DFT results

Task: estimate the HSE result for CrTi3HfN5 (space group I4mm) (remark: another spin order may be lower).
Answer: total spin moment 2.11 μB per formula unit

Task: estimate the r²SCAN result for Rh2FeSb (space group I4/mmm).
Answer: total spin moment 3.59 μB per formula unit

Q: What does r2SCAN+rVV10 give for In2GeTe4 (space group I4)?
A: The total spin moment is 0.00 μB per formula unit.

Q: What does r²SCAN give for Rh3Pd3Sn2Ge (space group P-62m)?
A: The total spin moment is 0.00 μB per formula unit.

Q: What does GGA-PBE give for GdPt2Si (space group Pnma)?
A: The total spin moment is 7.1 μB per formula unit.

Task: estimate the r²SCAN result for Sc2Nb3Si4 (space group P21/c).
Answer: total spin moment 0.00 μB per formula unit

Q: What does r²SCAN give for Sr2ReTcO6 (space group Fm-3m)?
A: The total spin moment is 0.00 μB per formula unit.

Q: What does r²SCAN give for La9BiP6S2 (space group R-3)?
A: The total spin moment is 0.00 μB per formula unit.

Q: What does r2SCAN+U give for Na2NiAlF7 (space group Imma)?
A: The total spin moment is 0.00 μB per formula unit.

Task: estimate the HSE result for Ag16BiIn7B8S32 (space group I-4).
Answer: total spin moment 0.00 μB per formula unit

Task: estimate the r2SCAN+rVV10 result for La2Si5 (space group Cmmm).
Answer: total spin moment 0.00 μB per formula unit

Task: estimate the r²SCAN result for CaNiPH (space group P4/nmm).
Answer: total spin moment 0.00 μB per formula unit

Q: What does optB86b-vdW give for cubic perovskite potassium manganese fluoride (space group Pm-3m) (remark: in its own antiferromagnetic order)?
A: The total spin moment is 0.00 μB per formula unit.

Task: estimate the rMS-RPBEl result for cesium hexabromouranate(IV) (Cs2UBr6) (space group Fm-3m).
Answer: total spin moment 2.00 μB per formula unit

Q: What does r²SCAN give for La2Rh2Al (space group C2/c)?
A: The total spin moment is 0.00 μB per formula unit.

Q: What does r2SCAN+rVV10 give for Pd(AsF6)2 (space group P-1)?
A: The total spin moment is 0.00 μB per formula unit.

Q: What does r²SCAN give for LuMg2Ni (space group Cmcm)?
A: The total spin moment is 0.00 μB per formula unit.

Q: What does ωB97X give for Li4NpO5 (space group I4/m) (remark: other calculations of this phase find no net moment)?
A: The total spin moment is 1.0 μB per formula unit.

Task: estimate the r²SCAN result for La3RhSn3 (space group C2/m).
Answer: total spin moment 0.00 μB per formula unit

Task: estimate the r²SCAN result for orthorhombic mercuric oxide.
Answer: total spin moment 0.00 μB per formula unit

Q: What does r2SCAN+rVV10 give for CsSnIBr2 (space group P4/mbm)?
A: The total spin moment is 0.00 μB per formula unit.

Task: estimate the r²SCAN result for GdCu2 (space group P6/mmm).
Answer: total spin moment 0.00 μB per formula unit

Q: What does r²SCAN give for Zr4Tc (space group I4/m)?
A: The total spin moment is 0.00 μB per formula unit.

Q: What does HSE give for zinc phosphorus trisulfide (Zn2P2S6) (space group C2/m)?
A: The total spin moment is 0.00 μB per formula unit.